Simulation summary

1. MgCu4Sn (F-43m): r²SCAN cell volume V (Z = 4) 341.3 Å³
2. In4Co3FeTi8 (P1, No. 1): PET-OMat-S (machine-learned potential) unit cell volume 270.8 Å³, number of formula units Z 1, volume per atom 16.92 Å³
3. CsHS (P21/m): GGA-PBEsol volume of the conventional unit cell (Z = 2) 176.8 Å³
4. Na2WOCl5 (I4mm): HSEsol cell volume V (Z = 2) 452.4 Å³
5. Sr2BiSbO6 (R-3): vdW-DF unit-cell volume (hexagonal axes, Z = 3) 484.4 Å³
6. RuCoCaP2 (F222, No. 22): GGA-PBEsol volume of the conventional unit cell 292.3 Å³, number of formula units Z 4
7. 1T-ZrS2 (P-3m1): LDA unit-cell volume 63.27 Å³, number of formula units Z 1, volume per atom 21.09 Å³
8. MoTa8 (I4/mmm, No. 139): GAM unit cell volume 324.0 Å³, number of atoms in the cell 18
9. GaAgSrF6 (P-31c, No. 163): r²SCAN cell volume (18 atoms) 261.9 Å³
10. In2SbAs (I-42d, No. 122): HSE06+D3 unit-cell volume (16 atoms) 483.4 Å³
11. In3GaN4 (Pm, No. 6): PET-MAD-S 1.6 (machine-learned potential) cell volume V 115.5 Å³, number of formula units Z 1, volume per atom 14.44 Å³
12. Zn2Cu3Sb (P-3m1, No. 164): GGA-PBEsol unit cell volume 88.32 Å³, number of atoms in the cell 6
13. LaCuGeF (P4/nmm): r²SCAN conventional cell volume (8 atoms) 141.4 Å³
14. NiMn (Imma, No. 74): r²SCAN unit cell volume 296.6 Å³, number of formula units Z 12
15. Sn2Hf (I4/mcm, No. 140): PET-OMat-S (machine-learned potential) unit cell volume (12 atoms) 301.5 Å³, volume per atom 25.13 Å³
16. Ag2CuSnS4 (I-4): HSE12s cell volume (16 atoms) 359.5 Å³
17. Y6GaB2Pb (P4/mmm, No. 123): LDA unit cell volume (Z = 1) 234.8 Å³, volume per atom 23.48 Å³
18. CuCo3La2Ge4 (P-4m2, No. 115): r²SCAN volume of the conventional unit cell (Z = 1) 176.0 Å³, volume per atom 17.60 Å³
19. C8H6I2N2 (Pca2_1, No. 29): rVV10 unit-cell volume (72 atoms) 939.3 Å³
20. YN (Cmcm, No. 63): GGA-PBE cell volume 133.4 Å³, number of atoms in the cell 8
21. Sr6Te5Se (C2/m, No. 12): optB88-vdW unit cell volume 866.6 Å³, number of formula units Z 2, volume per atom 36.11 Å³
22. Cd2Re2O7 (Fd-3m): WC unit cell volume (88 atoms) 1076 Å³
23. Au6ZrHf (C2/m, No. 12): r²SCAN unit cell volume 291.0 Å³, number of atoms in the cell 16
24. wolframite-type MnReO4 (P2/c): r2SCAN+U cell volume 136.7 Å³, number of atoms in the cell 12
25. SrSi2 (P-3m1, No. 164): PET-OMAD-S (machine-learned potential) unit cell volume 67.76 Å³, number of formula units Z 1
26. PbK2SeTe (P2_1/m, No. 11): HSE06 conventional cell volume (Z = 2) 418.5 Å³
27. Ir5PdMo2 (Amm2, No. 38): r²SCAN unit-cell volume (Z = 2) 231.2 Å³
28. TaYMg2O6 (R3, No. 146): MACE-MPA-0 (machine-learned potential) cell volume V (hexagonal axes, 30 atoms) 361.4 Å³
29. Pb2O3 (P21/c): GGA-PBEsol volume of the conventional unit cell 307.1 Å³, number of formula units Z 4
30. TiHfN2F2 (P-4m2, No. 115): GGA-PBEsol unit cell volume 63.01 Å³, number of atoms in the cell 6
31. MoN (P6_3/mmc, No. 194): GGA-PBEsol unit cell volume (Z = 4) 78.48 Å³
32. Tc (Fm-3m): GGA-PBEsol cell volume 56.16 Å³, number of atoms in the cell 4, volume per atom 14.04 Å³